Calculated properties

[PET-OMAD-S (machine-learned potential)] intermetallic Mo3Pd2 (I4/mmm, #139): unit cell volume (Z = 2) = 148.3 Å³
[r²SCAN+rVV10] Sr3B2N4 (Pm-3m, #221): unit cell volume = 440.1 Å³, number of atoms in the cell = 27
[DFT-HSE06] kesterite Cu2ZnGeS4 (I-4): unit cell volume = 302.9 Å³, number of atoms in the cell = 16, volume per atom = 18.93 Å³
[DFT-PBEsol] stannite Ag2ZnSiSe4 (I-42m): unit cell volume = 376.4 Å³, number of formula units Z = 2
[PET-OMat-S (machine-learned potential)] intermetallic MnPtPd2 (P4/mmm, #123): unit cell volume = 60.16 Å³, number of atoms in the cell = 4
[DFT-r2SCAN] LiAlSiO4 (Imma, #74): unit cell volume (Z = 4) = 240.0 Å³
[DFT-r2SCAN] intermetallic HgSn7 (P6/mmm, #191): unit cell volume = 216.2 Å³, number of atoms in the cell = 8
[HSE12s] In2AlNSb2 (P3m1): unit cell volume = 153.7 Å³, number of formula units Z = 1
[MACE-MPA-0+D3(BJ) (machine-learned potential)] AsCl5 (arsenic(V) chloride) (P63/mmc, #194): unit cell volume (12 atoms) = 329.5 Å³
[r²SCAN+rVV10] CsMoO2F3 (Imma, #74): unit cell volume (28 atoms) = 494.2 Å³
[DFT-PBEsol] BAl3P2As2 (Pmm2, #25): unit cell volume = 154.0 Å³, number of atoms in the cell = 8
[DFT-PBE] barium nickel phosphide BaNi2P2 (I4/mmm, #139): unit cell volume (Z = 2) = 186.1 Å³
[DFT-HSE06] Sc2TiPd3 (P2/m): unit cell volume (6 atoms) = 104.4 Å³, volume per atom = 17.40 Å³
[LAK] SiSn (P63/mmc): unit cell volume (4 atoms) = 93.25 Å³
[DFT-PBE] inverse perovskite Sc3InC: unit cell volume (5 atoms) = 94.65 Å³, volume per atom = 18.93 Å³
[CHGNet 0.3.0 (machine-learned potential)] iron tin silicide Fe2SnSi (P-6m2, #187): unit cell volume (12 atoms) = 181.3 Å³